Calculated properties

SrNbIr (No. 129)
functional: r2SCAN
plasma energy: 3.98 eV
root mean square (RMS) electron velocity on the Fermi surface: 4.78 ×10⁵ m/s
electrical resistivity times electron MFP: 15.1 ×10⁻¹⁶ Ω m²
minimum plasma energy ħω_p: 1.45 eV
ω_p,max: 4.77 eV
ρλ along the most favorable axis: 10.5 ×10⁻¹⁶ Ω m²

TaFe4Sn (No. 216)
functional: r2SCAN
plasma energy: 1.35 eV
root mean square (RMS) electron velocity on the Fermi surface: 2.11 ×10⁵ m/s
electrical resistivity times electron MFP: 68.7 ×10⁻¹⁶ Ω m²
spin polarization P of the electric current: 20 %

Ta6RuRh5 (No. 71)
functional: r2SCAN
plasma energy: 5.88 eV
root mean square (RMS) electron velocity on the Fermi surface: 5.26 ×10⁵ m/s
electrical resistivity times electron MFP: 8.17 ×10⁻¹⁶ Ω m²
minimum plasma energy ħω_p: 4.99 eV
ω_p,max: 6.52 eV
ρλ along the most favorable axis: 6.86 ×10⁻¹⁶ Ω m²

Y4SnSeS2 (No. 10)
functional: r2SCAN
plasma energy: 3.39 eV
root mean square (RMS) electron velocity on the Fermi surface: 5.62 ×10⁵ m/s
electrical resistivity times electron MFP: 25.1 ×10⁻¹⁶ Ω m²
minimum plasma energy ħω_p: 3.10 eV
ω_p,max: 3.61 eV
ρλ along the most favorable axis: 22.5 ×10⁻¹⁶ Ω m²

Sr2Ir2Ga3 (No. 12)
functional: r2SCAN
plasma energy: 3.17 eV
root mean square (RMS) electron velocity on the Fermi surface: 4.46 ×10⁵ m/s
electrical resistivity times electron MFP: 23.5 ×10⁻¹⁶ Ω m²
minimum plasma energy ħω_p: 2.46 eV
ω_p,max: 3.90 eV
ρλ along the most favorable axis: 16.9 ×10⁻¹⁶ Ω m²

La6Bi2Te3S (No. 12)
functional: r2SCAN+rVV10
plasma energy: 1.89 eV
root mean square (RMS) electron velocity on the Fermi surface: 3.80 ×10⁵ m/s
electrical resistivity times electron MFP: 55.4 ×10⁻¹⁶ Ω m²
minimum plasma energy ħω_p: 1.55 eV
ω_p,max: 2.24 eV
ρλ along the most favorable axis: 40.7 ×10⁻¹⁶ Ω m²

Mn3Ru4Ga (Pmmm)
functional: r2SCAN
plasma energy: 3.94 eV
root mean square (RMS) electron velocity on the Fermi surface: 3.74 ×10⁵ m/s
electrical resistivity times electron MFP: 13.0 ×10⁻¹⁶ Ω m²
minimum plasma energy ħω_p: 3.20 eV
ω_p,max: 4.80 eV
ρλ along the most favorable axis: 9.48 ×10⁻¹⁶ Ω m²

Ir2Al5 (Cccm)
functional: r2SCAN
plasma energy: 4.58 eV
root mean square (RMS) electron velocity on the Fermi surface: 7.41 ×10⁵ m/s
electrical resistivity times electron MFP: 18.3 ×10⁻¹⁶ Ω m²
minimum plasma energy ħω_p: 3.02 eV
ω_p,max: 5.20 eV
ρλ along the most favorable axis: 14.0 ×10⁻¹⁶ Ω m²

La6Sb2As3Te (No. 12)
functional: r2SCAN+rVV10
plasma energy: 2.66 eV
root mean square (RMS) electron velocity on the Fermi surface: 6.17 ×10⁵ m/s
electrical resistivity times electron MFP: 43.4 ×10⁻¹⁶ Ω m²
minimum plasma energy ħω_p: 2.50 eV
ω_p,max: 2.78 eV
ρλ along the most favorable axis: 39.2 ×10⁻¹⁶ Ω m²

Ca2ScPd4Sn3 (P-4m2)
functional: r2SCAN
plasma energy: 3.62 eV
root mean square (RMS) electron velocity on the Fermi surface: 5.00 ×10⁵ m/s
electrical resistivity times electron MFP: 19.6 ×10⁻¹⁶ Ω m²
minimum plasma energy ħω_p: 2.33 eV
ω_p,max: 4.11 eV
ρλ along the most favorable axis: 15.3 ×10⁻¹⁶ Ω m²

Y2ScRu2 (Immm)
functional: r2SCAN
plasma energy: 3.51 eV
root mean square (RMS) electron velocity on the Fermi surface: 3.90 ×10⁵ m/s
electrical resistivity times electron MFP: 17.3 ×10⁻¹⁶ Ω m²
minimum plasma energy ħω_p: 3.22 eV
ω_p,max: 3.95 eV
ρλ along the most favorable axis: 16.2 ×10⁻¹⁶ Ω m²

BaCu2AlSe4 (No. 23)
functional: r2SCAN+rVV10
plasma energy: 1.70 eV
root mean square (RMS) electron velocity on the Fermi surface: 2.32 ×10⁵ m/s
electrical resistivity times electron MFP: 43.7 ×10⁻¹⁶ Ω m²
minimum plasma energy ħω_p: 1.51 eV
ω_p,max: 1.89 eV
ρλ along the most favorable axis: 38.6 ×10⁻¹⁶ Ω m²

Mg14MnZn (No. 187)
functional: r2SCAN
plasma energy: 5.10 eV
root mean square (RMS) electron velocity on the Fermi surface: 7.22 ×10⁵ m/s
electrical resistivity times electron MFP: 14.9 ×10⁻¹⁶ Ω m²
minimum plasma energy ħω_p: 4.84 eV
ω_p,max: 5.22 eV
ρλ along the most favorable axis: 14.2 ×10⁻¹⁶ Ω m²

LaPdCu2 (No. 63)
functional: r2SCAN
plasma energy: 3.87 eV
root mean square (RMS) electron velocity on the Fermi surface: 5.17 ×10⁵ m/s
electrical resistivity times electron MFP: 18.0 ×10⁻¹⁶ Ω m²
minimum plasma energy ħω_p: 2.78 eV
ω_p,max: 4.41 eV
ρλ along the most favorable axis: 14.8 ×10⁻¹⁶ Ω m²

CrSi (No. 129)
functional: r2SCAN
plasma energy: 3.19 eV
root mean square (RMS) electron velocity on the Fermi surface: 3.97 ×10⁵ m/s
electrical resistivity times electron MFP: 19.7 ×10⁻¹⁶ Ω m²
minimum plasma energy ħω_p: 2.42 eV
ω_p,max: 3.51 eV
ρλ along the most favorable axis: 16.8 ×10⁻¹⁶ Ω m²

HfZrTiNi2Pd2As4 (No. 6)
functional: r2SCAN
plasma energy: 1.11 eV
root mean square (RMS) electron velocity on the Fermi surface: 2.27 ×10⁵ m/s
electrical resistivity times electron MFP: 99.4 ×10⁻¹⁶ Ω m²
minimum plasma energy ħω_p: 0.86 eV
ω_p,max: 1.23 eV
ρλ along the most favorable axis: 82.8 ×10⁻¹⁶ Ω m²